Al₂Si₂O₅(OH)₄ [Cc]
functional: r2SCAN+rVV10
cell volume V: 646.7 Å³
number of atoms in the cell: 68

GaInS2 [R3m]
functional: PBEsol
unit-cell volume (hexagonal axes): 252.5 Å³
number of formula units Z: 3
volume per atom: 21.04 Å³

LaY₄Cu [P4/mmm]
functional: r2SCAN
conventional cell volume: 179.2 Å³
number of formula units Z: 1

BaPd₂Sb₂ [P4/nmm]
functional: r2SCAN
cell volume: 245.6 Å³
number of atoms in the cell: 10
volume per atom: 24.56 Å³

Cu₂SiTe₃ [Imm2]
functional: r2SCAN
unit cell volume (Z = 2): 312.2 Å³

Fr2GeF6 [P-3m1]
functional: r2SCAN
unit cell volume (Z = 1): 173.4 Å³

Fe₃InSn₂ [P6/mmm]
functional: MACE-MPA-0 (machine-learned potential)
volume of the unit cell: 108.5 Å³
number of formula units Z: 1

MgBe₂F₆ [I4/mmm]
functional: HSE06
conventional cell volume: 781.6 Å³
number of atoms in the cell: 36